Calculated properties

compound & space group & case & functional & remark & E$_{surf}$ [J/m2] \\
\hline
(10$\bar{1}$0)-oriented trigonal Ta$_2$Mo$_2$CN surface & P$\bar{3}$m1 & 13.4 Å film & HSE06 & doubtful: it includes the strain energy of another functional's geometry & 3.2 \\
monoclinic AgP$_2$ (silver diphosphide) & P2$_1$/c & (10$\bar{1}$) surface, top layer Ag, then P & r²SCAN & - & 0.8 \\